DFT results

Q: What does DFT (r2SCAN) give for hexagonal Co3LaGe2 [P63/mmc]?
A: The Ge quadrupolar coupling constant CQ (absolute value) is 11.0 MHz and the frequency of the uppermost Ge NQR line is 1.83 MHz.

Q: What does DFT (r2SCAN) give for monoclinic LiCd2Se2O7H [P21/c]?
A: The H quadrupolar coupling constant CQ (absolute value) is 0.287 MHz and the frequency of the uppermost H NQR line is 0.217 MHz.

Task: estimate the DFT (r2SCAN) result for orthorhombic Ga2ZnAgMg [Cmcm].
Answer: Ga quadrupolar coupling constant CQ (absolute value) 15.9 MHz and frequency of the uppermost Ga NQR line 8.37 MHz

Task: estimate the DFT (r2SCAN) result for CaGaGe3 [P21/m].
Answer: Ga quadrupolar coupling constant CQ (absolute value) 6.26 MHz and frequency of the uppermost Ga NQR line 3.15 MHz

Task: estimate the DFT (r2SCAN) result for hexagonal Ru2HfBa3O9 [P63/mmc].
Answer: Ru quadrupolar coupling constant CQ (absolute value) 112 MHz and frequency of the uppermost Ru NQR line 33.5 MHz

Q: What does r2SCAN+rVV10 give for NH4Li(H2PO4)2 [P21/c]?
A: The N quadrupolar coupling constant CQ (absolute value) is 0.305 MHz and the frequency of the uppermost N NQR line is 0.233 MHz.

Q: What does DFT (r2SCAN) give for hexagonal Ga2FeZr3Hf3 [P-62m]?
A: The Ga quadrupolar coupling constant CQ (absolute value) is 40.4 MHz and the frequency of the uppermost Ga NQR line is 20.2 MHz.

Task: estimate the r2SCAN+rVV10 result for triclinic C12H10CuIN6 [P-1].
Answer: I quadrupolar coupling constant CQ (absolute value) 494 MHz and frequency of the uppermost I NQR line 143 MHz

Task: estimate the DFT (r2SCAN) result for orthorhombic CoCrAs [Pnma].
Answer: Co quadrupolar coupling constant CQ (absolute value) 11.7 MHz, frequency of the uppermost Co NQR line 2.48 MHz, principal component of the electric field gradient at the arsenic site 4.38 ×10²¹ V/m², arsenic electric field gradient (EFG) asymmetry parameter 0.35, As quadrupolar coupling constant CQ (absolute value) 32.9 MHz and frequency of the uppermost As NQR line 16.8 MHz

Q: What does DFT (r2SCAN) give for triclinic AlNi3Ge [P-1]?
A: The Ge quadrupolar coupling constant CQ (absolute value) is 20.1 MHz and the frequency of the uppermost Ge NQR line is 3.09 MHz.

Task: estimate the r2SCAN+rVV10 result for chalcopyrite LiInTe2 [I-42d].
Answer: In quadrupolar coupling constant CQ (absolute value) 6.93 MHz, frequency of the uppermost In NQR line 1.15 MHz, principal component of the electric field gradient at the tellurium site -36.9 ×10²¹ V/m² and tellurium electric field gradient (EFG) asymmetry parameter 0.66

Task: estimate the r2SCAN+rVV10 result for monoclinic TcKCl3 [C2/c].
Answer: Tc quadrupolar coupling constant CQ (absolute value) 119 MHz and frequency of the uppermost Tc NQR line 19.8 MHz